First-principles data

Q: What does r2SCAN+rVV10 give for Rb$_{2}$Ba$_{3}$GaTa$_{3}$O$_{13}$ (space group Cmcm)?
A: The cell volume V (Z = 4) is 1249 Å³.

Task: estimate the HISS result for ScPd$_{6}$Pb$_{2}$ (space group P$\bar{6}$2m).
Answer: volume of the unit cell 157.5 Å³ and number of formula units Z 1

Task: estimate the r2SCAN result for Zr6InSb (space group Pm-3).
Answer: unit-cell volume 178.9 Å³ and number of atoms in the cell 8

Q: What does MACE-MPA-0 (machine-learned potential) give for BaGa$_{3}$Al (space group I4mm)?
A: The cell volume V is 233.2 Å³ and the number of formula units Z is 2.

Task: estimate the HSE06 result for RbCrTe$_{2}$ (space group R3m).
Answer: volume of the conventional unit cell (hexagonal axes) 373.8 Å³ and number of atoms in the cell 12

Q: What does r2SCAN give for Sr$_{3}$Cd$_{3}$Sb$_{4}$ (space group I$\bar{4}$3d)?
A: The conventional cell volume is 1200 Å³ and the number of formula units Z is 4.

Task: estimate the r2SCAN result for Ca$_{2}$RuH$_{6}$ (space group Fm$\bar{3}$m).
Answer: conventional cell volume 371.2 Å³, number of atoms in the cell 36 and volume per atom 10.31 Å³

Task: estimate the r2SCAN result for kagome Fe3Sn2 (space group R-3m).
Answer: conventional cell volume (hexagonal axes) 492.6 Å³ and number of atoms in the cell 30

Task: estimate the r2SCAN+rVV10 result for Zn$_{2}$ZrO$_{4}$ (space group Pc).
Answer: volume of the unit cell (56 atoms) 641.8 Å³

Q: What does MACE-MPA-0 (machine-learned potential) give for Ti$_{6}$Ru$_{2}$Zn$_{3}$Cd (space group I4mm)?
A: The unit cell volume is 378.2 Å³, the number of atoms in the cell is 24 and the volume per atom is 15.76 Å³.

Task: estimate the LAK result for Li$_{5}$PS$_{4}$Cl$_{2}$ (space group Amm2).
Answer: unit cell volume 446.0 Å³ and number of atoms in the cell 24

Q: What does r2SCAN give for Zr$_{6}$PtPb$_{2}$ (space group P$\bar{6}$2m)?
A: The volume of the conventional unit cell (Z = 1) is 204.0 Å³.

Q: What does rev-vdW-DF2 give for Zr2Te3Br (space group R3m)?
A: The unit cell volume (hexagonal axes, 18 atoms) is 523.4 Å³.

Q: What does r2SCAN+rVV10 give for Cs$_{2}$CuHg$_{2}$O$_{4}$ (space group P2$_{1}$/m)?
A: The unit-cell volume is 396.5 Å³, the number of atoms in the cell is 18 and the volume per atom is 22.03 Å³.

Task: estimate the r2SCAN result for L10 IrMn.
Answer: unit cell volume 27.32 Å³, number of atoms in the cell 2 and volume per atom 13.66 Å³

Task: estimate the MACE-MPA-0 (machine-learned potential) result for Hf$_{2}$V$_{3}$Mn (space group R$\bar{3}$m).
Answer: unit cell volume (hexagonal axes) 282.3 Å³ and number of atoms in the cell 18